Calculated properties

Formula	Space group	Theory	Result
Au₃Ag₂Mg₂	No. 12	r²SCAN	volume of the conventional unit cell 244.6 Å³; number of atoms in the cell 14
VCu₂Te₃	No. 11	rev-vdW-DF2	volume of the conventional unit cell 279.6 Å³; number of formula units Z 2; volume per atom 23.30 Å³
Pb₃NbTi₂Mg₆	No. 12	PBEsol	volume of the conventional unit cell 483.5 Å³; number of formula units Z 2
LuY5Cu6Ge6	P31m	r2SCAN+rVV10	volume of the conventional unit cell 333.5 Å³; number of atoms in the cell 18; volume per atom 18.53 Å³
HfSc₂Al	No. 123	PBEsol	volume of the conventional unit cell (Z = 1) 82.76 Å³
PtPd₂Zr	No. 123	r²SCAN	volume of the conventional unit cell (4 atoms) 64.28 Å³; volume per atom 16.07 Å³
AlBa₃P₃	No. 64	r2SCAN+rVV10	volume of the conventional unit cell 1694 Å³; number of formula units Z 8
Hg₂PoTe	No. 123	HSE06	volume of the conventional unit cell 116.7 Å³; number of atoms in the cell 4
GaPd₂Sr	No. 166	r²SCAN	volume of the conventional unit cell (hexagonal axes) 698.8 Å³; number of atoms in the cell 36; volume per atom 19.41 Å³
α-Bi₂SeO₅	-	PET-OMAD-S+D3(BJ) (machine-learned potential)	volume of the conventional unit cell 976.3 Å³; number of formula units Z 8; volume per atom 15.25 Å³
NbTaK₂O₆	No. 107	r²SCAN	volume of the conventional unit cell 256.6 Å³; number of formula units Z 2
LiCdBSe3	P21	r2SCAN+rVV10	volume of the conventional unit cell (12 atoms) 274.1 Å³; volume per atom 22.84 Å³
CuLa₂Si	No. 11	r²SCAN	volume of the conventional unit cell 206.6 Å³; number of atoms in the cell 8
ordered Cs₀.₅Rb₀.₅C	No. 62	r²SCAN	volume of the conventional unit cell (16 atoms) 470.9 Å³
rock salt ScAs	No. 225	r2SCAN+rVV10	volume of the conventional unit cell (Z = 4) 162.5 Å³
Al₂Nb₃Ti₃C₄	No. 164	rev-vdW-DF2	volume of the conventional unit cell 157.3 Å³; number of atoms in the cell 12